Simulation summary

YBiTa2O8 (P2) / r²SCAN+rVV10 / mean atomic volume 12.7 Å^3/atom